Computed values

lanthanum copper germanide (LaCu₂Ge₃) (I4/mmm, no. 139)
functional: DFT-r2SCAN
Cu–Ge nearest-neighbor distance: 2.44 Å
La–Ge nearest-neighbor distance: 3.19 Å

AgIn(HPO₄)₂ (P2₁/c, no. 14)
functional: DFT-r2SCAN
H–O nearest-neighbor distance: 0.99 Å
P–O nearest-neighbor distance: 1.51 Å
In–O nearest-neighbor distance: 2.10 Å
Ag–O nearest-neighbor distance: 2.34 Å

BaCoTeO5 (C2/c)
functional: r²SCAN+U
Te–O nearest-neighbor distance: 1.92 Å
Co–O nearest-neighbor distance: 1.97 Å
Ba–O nearest-neighbor distance: 2.64 Å

yttrium bismuth tungsten oxide (YBi₂WO₈) (Cmmm, no. 65)
functional: DFT-r2SCAN
W–O nearest-neighbor distance: 1.90 Å
Bi–O nearest-neighbor distance: 2.19 Å
Y–O nearest-neighbor distance: 2.24 Å